Calculated properties

Ba2PtZn (space group Amm2, #38); hybrid DFT (HSE06); conventional cell volume 277.5 Å³; number of atoms in the cell 8; volume per atom 34.69 Å³
CsFeF6 (space group R-3m, #166); SevenNet-0 (machine-learned potential); cell volume (hexagonal axes, 24 atoms) 434.5 Å³
matlockite-type BaFI; DFT-PBEsol; unit-cell volume (Z = 2) 166.5 Å³
Ir3AgCu4 (space group Pmm2); DFT-PBEsol; volume of the unit cell (Z = 1) 105.8 Å³; volume per atom 13.23 Å³
SrScPt2Cu (space group I-4m2); DFT (r2SCAN); unit-cell volume (Z = 2) 205.8 Å³
SrZn2O3 (space group Immm, #71); HSEsol; unit cell volume 143.6 Å³; number of formula units Z 2
Cu2ZnS2 (space group P-3m1, #164); HSEsol; unit cell volume (5 atoms) 73.75 Å³; volume per atom 14.75 Å³
Fe4Pd2Pt3 (space group C2/m, #12); DFT (r2SCAN); cell volume 253.1 Å³; number of atoms in the cell 18; volume per atom 14.06 Å³
KAlTe2 (space group C2/c); SCAN+rVV10; unit cell volume 572.6 Å³; number of formula units Z 4
Li2Cl3 (space group R-3c, #167); MACE-MPA-0 (machine-learned potential); unit-cell volume (hexagonal axes, 30 atoms) 604.5 Å³
Zr3Hf2TiGe2P (space group Ama2, #40); DFT-PBEsol; unit-cell volume (36 atoms) 654.3 Å³
HfGeSe4 (space group I41/a); DFT (r2SCAN); volume of the unit cell 546.1 Å³; number of formula units Z 4
Na2TiTeO6 (space group R3, #146); DFT-PBEsol; cell volume V (hexagonal axes, Z = 3) 375.1 Å³
Sc4AgNi2Hg (space group R-3m, #166); hybrid DFT (HSE06); unit cell volume (hexagonal axes) 440.9 Å³; number of formula units Z 3
TlMgPO4·6H2O (space group Pmn2_1, #31); r2SCAN+rVV10; unit cell volume 459.0 Å³; number of formula units Z 2; volume per atom 9.180 Å³
BaAgSn6 (space group P4/mmm, #123); DFT-PBEsol; unit cell volume 235.7 Å³; number of formula units Z 1